Crystal  Symmetry  Case  Functional  Remark  Result
sodium praseodymium telluride (NaPrTe2)  No. 227  at T = 300 K  r2SCAN+rVV10  -  third- to second-order force ratio F3/F2 in percent at classical thermal displacements 23; 100 × τ_4ph⁻¹/τ_total⁻¹ for heat-carrying modes 10
thulium antimonide (TmSb)  No. 225  -  r2SCAN+rVV10  -  shear modulus 44.8 GPa; E 111 GPa; Poisson's ratio 0.24; mass per unit volume 8.58 g/cm3; bulk modulus −V(∂P/∂V) 69.7 GPa; elastic anisotropy index Aᵁ 1.1
ScTeO3F  No. 52  at T = 300 K  DFT-r2SCAN  -  lattice contribution to the thermal conductivity parallel to a 2.6 W m⁻¹ K⁻¹; b-axis lattice thermal conductivity 2.0 W m⁻¹ K⁻¹; lattice thermal conductivity along the c axis 2.7 W m⁻¹ K⁻¹
yttrium cobalt carbide (YCoC2)  No. 38  -  DFT-r2SCAN  -  EFG tensor eigenvalue Vzz for Y 1.83 ×10²¹ V/m²; Y-site field-gradient asymmetry parameter 0.99; EFG tensor eigenvalue Vzz for Co 8.63 ×10²¹ V/m²; Co-site field-gradient asymmetry parameter 0.23; Co quadrupolar coupling constant CQ (absolute value) 87.6 MHz; highest Co NQR frequency 18.7 MHz
GaMo4GeC2  No. 187  -  DFT-r2SCAN  -  shear modulus 98.0 GPa; E 255 GPa; Poisson's ratio 0.30; mass per unit volume 8.60 g/cm3; bulk modulus −V(∂P/∂V) 214 GPa; elastic anisotropy index Aᵁ 0.35
Ag5TeO4  No. 12  -  DFT-r2SCAN  -  resistivity–mean free path product along the worst axis 131 ×10⁻¹⁶ Ω m²
cobalt manganese nitride (CoMn4N5)  No. 87  (112) facet  DFT-r2SCAN  -  surface formation energy 1.67 J m⁻²
intermetallic ScHfRuIr  No. 216  -  DFT-r2SCAN  -  L* value 74; a* 2; b* coordinate in CIELAB colour space 7; CIELAB chroma 7
intermetallic HfNiAu  No. 63  -  DFT-r2SCAN  -  cell volume per atom 16.3 Å3/atom
intermetallic Ta2Ru(101)  No. 139  Ta termination above Ru  DFT-r2SCAN  -  Ta surface-atom displacement along the outward normal, referenced to the slab center -0.14 angstrom
intermetallic Mg2PdGa  No. 11  -  DFT-r2SCAN  -  plasma energy 5.74 eV; root mean square (RMS) electron velocity on the Fermi surface 8.73 ×10⁵ m/s; ρλ 13.8 ×10⁻¹⁶ Ω m²; minimum plasma frequency 4.88 eV; Drude plasma energy (maximum over directions) 6.90 eV; resistivity–mean free path product along the best axis 9.73 ×10⁻¹⁶ Ω m²
Ba3P6O6N8  No. 147  C_O, Δμ from equilibrium with the host's decomposition products  r2SCAN with HSE06 band edges  further charges may be stable  E_form at the VBM (q = +1) 3.11 eV; E_form at the VBM (q = 0) 4.52 eV; E_form at the VBM (q = -1) 7.27 eV; E_form at the VBM (q = -2) 10.87 eV